First-principles data

Calculations on Ag5 Al2 (C2/m) with DFT-r2SCAN yield a convex hull distance ΔE_hull of 29 meV atom⁻¹, a cohesion energy of 3.11 eV/atom, a total DOS at the Fermi energy of 0.26 per eV per atom, a band-structure Sommerfeld coefficient γ_band of 4.27 mJ/(mol K²) and a volumetric mass density of 8.48 g/cm3. With r2SCAN+rVV10, we obtain for Na1 Nd1 Se2 (R-3m) a Cv (T = 50 K) of 38.8 J/(mol K), a Cv (T = 100 K) of 75.2 J/(mol K), a Cv (T = 200 K) of 92.4 J/(mol K), a Cv (T = 298 K) of 96.4 J/(mol K), a Cv (T = 600 K) of 98.8 J/(mol K) and a Cv (T = 1000 K) of 99.6 J/(mol K). Calculations on Ni4 Si4 Sr3 (Immm) with DFT-r2SCAN yield a convex hull distance ΔE_hull of 94 meV atom⁻¹, a cohesion energy of 4.35 eV/atom, a total DOS at the Fermi energy of 0.54 per eV per atom, a band-structure Sommerfeld coefficient γ_band of 14.0 mJ/(mol K²) and a volumetric mass density of 4.89 g/cm3. With PET-MAD, harmonic, on a structure that the potential relaxed and DFT didn't, we obtain for Ge1 Hf2 O6 (C2/c) a MLIP ratio of the top to the bottom of the first phonon gap (1 if gapless) of 1, an E_ZP (ML potential) of 73.6 meV atom⁻¹ and a MLIP vibrational entropy S_vib at 298 K of 161.1 J/(mol K). With r2SCAN+rVV10, we obtain for alpha-BiBr (C2/m) a vibrational contribution to the entropy at 50 K of 24.4 J/(mol K), a vibrational contribution to the entropy at 100 K of 50.6 J/(mol K), a vibrational contribution to the entropy at 200 K of 82.6 J/(mol K), a vibrational contribution to the entropy at 298 K of 102.0 J/(mol K), a vibrational contribution to the entropy at 600 K of 136.6 J/(mol K) and a vibrational contribution to the entropy at 1000 K of 162.0 J/(mol K). With PBEsol, harmonic, we obtain for B2 Co2 Ta1 (I4/mmm) a PBEsol first phonon gap edge ratio (upper/lower, 1 if gapless) of 1.13, a ZPE (PBEsol) of 66.7 meV atom⁻¹, a S_vib (298 K, PBEsol) of 94.5 J/(mol K) and a PBEsol harmonic phonon heat capacity per unit volume at 298 K of 3.36 MJ/(m³·K). With DFT-r2SCAN, we obtain for MnFeB2 (Amm2) a vibrational contribution to the entropy at 50 K of 0.8 J/(mol K), a vibrational contribution to the entropy at 100 K of 8.0 J/(mol K), a vibrational contribution to the entropy at 200 K of 32.4 J/(mol K), a vibrational contribution to the entropy at 298 K of 57.2 J/(mol K), a vibrational contribution to the entropy at 600 K of 114.4 J/(mol K) and a vibrational contribution to the entropy at 1000 K of 162.0 J/(mol K). Calculations on the Hf1 Ni1 Si2 (1 0 0) surface (P4/nmm) (7.3 Å slab) with PBEsol+DMFT yield an electronic specific-heat coefficient γ of 6.536 mJ/(mol K²). With r2SCAN+rVV10, we obtain for Cl2 Nb1 Se2 (P-1) a Cv (T = 50 K) of 30.5 J/(mol K), a Cv (T = 100 K) of 70.5 J/(mol K), a Cv (T = 200 K) of 105.0 J/(mol K), a Cv (T = 298 K) of 115.0 J/(mol K), a Cv (T = 600 K) of 122.0 J/(mol K) and a Cv (T = 1000 K) of 124.0 J/(mol K). Calculations on Cu2 Mg1 S5 Y2 (C2/m) with PET-MAD, harmonic, on a structure that the potential relaxed and DFT didn't yield a MLIP ratio of the top to the bottom of the first phonon gap (1 if gapless) of 1, an E_ZP (ML potential) of 35.0 meV atom⁻¹ and a MLIP vibrational entropy S_vib at 298 K of 319 J/(mol K). Calculations on ZnIn4Ga5 (C2) with DFT-r2SCAN yield a convex hull distance ΔE_hull of 61 meV atom⁻¹, a cohesion energy of 2.47 eV/atom, a total DOS at the Fermi energy of 0.42 per eV per atom, a band-structure Sommerfeld coefficient γ_band of 9.8 mJ/(mol K²) and a volumetric mass density of 6.84 g/cm3. With DFT-r2SCAN, we obtain for TiV5Sb2 (P-4m2) a convex hull distance ΔE_hull of 30 meV atom⁻¹, a cohesion energy of 4.42 eV/atom, a total DOS at the Fermi energy of 0.88 per eV per atom, a band-structure Sommerfeld coefficient γ_band of 16.56 mJ/(mol K²), a volumetric mass density of 7.45 g/cm3 and a ΔE_f with SOC of -0.280 eV/atom. With DFT-r2SCAN, we obtain for Mg2Au5Al (Pbam) a convex hull distance ΔE_hull of 6 meV atom⁻¹, a cohesion energy of 3.48 eV/atom, a total DOS at the Fermi energy of 0.25 per eV per atom, a band-structure Sommerfeld coefficient γ_band of 4.72 mJ/(mol K²), a volumetric mass density of 12.95 g/cm3 and a ΔE_f with SOC of -0.478 eV/atom. Calculations on a-Zr–Ti–Si (56 at.% Zr, 33 at.% Ti and 11 at.% Si) with DFT-r2SCAN (remark: a learned potential made the glass) yield a vibrational entropy at 300 K of 4.14 k_B per atom and a zero-point vibrational energy of 31.0 meV atom⁻¹. With DFT-r2SCAN, we obtain for ordered Ba0.5Ca0.5Ga (Cmcm) a convex hull distance ΔE_hull of 31 meV atom⁻¹, a cohesion energy of 2.93 eV/atom, a total DOS at the Fermi energy of 0.28 per eV per atom, a band-structure Sommerfeld coefficient γ_band of 1.30 mJ/(mol K²) and a volumetric mass density of 3.79 g/cm3. With PBEsol+DMFT, we obtain for Mn3 N1 (P-6m2) an electronic specific-heat coefficient γ of 9.188 mJ/(mol K²).